Li5CoF8 [Cmmm] by r2SCAN + spin-orbit coupling -> VB spin splitting 0.00 meV, valence-band spin-splitting coefficient α 0.00 eV Å, CB spin splitting 0.00 meV, CB spin-splitting coefficient α 0.00 eV Å
rubidium perrhenate [I4_1/a] by r2SCAN + spin-orbit coupling -> VB spin splitting 0.00 meV, valence-band spin-splitting coefficient α 0.00 eV Å, CB spin splitting 0.00 meV, CB spin-splitting coefficient α 0.00 eV Å
HgAuO2 [P-1] by r2SCAN + spin-orbit coupling -> VB spin splitting 0.00 meV, valence-band spin-splitting coefficient α 0.00 eV Å, CB spin splitting 0.00 meV, CB spin-splitting coefficient α 0.00 eV Å
TaNbRh2Sn2 [Pm] by r2SCAN + spin-orbit coupling -> VB spin splitting 6 meV, CB spin splitting 0.00 meV
Bi2TeO5 [P21/c] by r2SCAN + spin-orbit coupling -> VB spin splitting 0.00 meV, valence-band spin-splitting coefficient α 0.00 eV Å, CB spin splitting 0.00 meV, CB spin-splitting coefficient α 0.00 eV Å
Mg3B7O13Br [F-43c] by r2SCAN + spin-orbit coupling -> VB spin splitting 4 meV, CB spin splitting 0.00 meV
K2TiOS2 [C2/c] by r2SCAN + spin-orbit coupling -> VB spin splitting 0.00 meV, valence-band spin-splitting coefficient α 0.00 eV Å, CB spin splitting 0.00 meV, CB spin-splitting coefficient α 0.00 eV Å
Ruddlesden–Popper Li2La2Ti3O10 by r2SCAN + spin-orbit coupling -> VB spin splitting 0.00 meV, valence-band spin-splitting coefficient α 0.00 eV Å, CB spin splitting 0.00 meV, CB spin-splitting coefficient α 0.00 eV Å